compound; space group; theory; result
Ga4Cd3NiCa2; P-4m2; PBEsol; "unit cell volume 203.7 Å³; number of atoms in the cell 10; volume per atom 20.37 Å³"
SnCu2V; Ama2; MACE-MPA-0 (machine-learned potential); "volume of the unit cell 238.8 Å³; number of formula units Z 4"
Al2Ni2Nd3Ge; Cmcm; PBE; "volume of the unit cell 684.8 Å³; number of formula units Z 4"
MoMgO3; Cc; r2SCAN+U; unit cell volume (Z = 4) 218.4 Å³
Zn3MgO4; Cmmm; rigid-ion Morse (force field); "unit cell volume 146.7 Å³; number of formula units Z 2; volume per atom 9.168 Å³"
HfBaN2; P4/nmm; PBEsol; "conventional cell volume 141.3 Å³; number of formula units Z 2"
FeCs2F6; I4/mmm; r2SCAN; "cell volume 358.9 Å³; number of formula units Z 2; volume per atom 19.94 Å³"
Pd2Zr3NaN; Fd-3m; PBEsol; "unit cell volume (Z = 16) 1830 Å³; volume per atom 16.34 Å³"
AlW2Sc2C2N; P63/mmc; r2SCAN; unit cell volume (16 atoms) 197.9 Å³
CdS; P3m1; PBEsol; "conventional cell volume 391.1 Å³; number of formula units Z 8"
Mg2SeS; P-4m2; PBEsol; unit cell volume (4 atoms) 97.11 Å³
CaPbO2; C2/c; r2SCAN; volume of the conventional unit cell (16 atoms) 257.3 Å³
Hf; P6/mmm; CHGNet 0.3.0 (machine-learned potential); "cell volume V 66.38 Å³; number of atoms in the cell 3"
Zr3CoNi2Ga3; P-62m; HSE06; unit cell volume (Z = 1) 139.0 Å³
pyrochlore Hf2La2O7; Fd-3m; BLYP; "unit cell volume 1310 Å³; number of atoms in the cell 88"
CdVI4; C2/m; r2SCAN+D3(BJ); "volume of the conventional unit cell 412.0 Å³; number of atoms in the cell 12"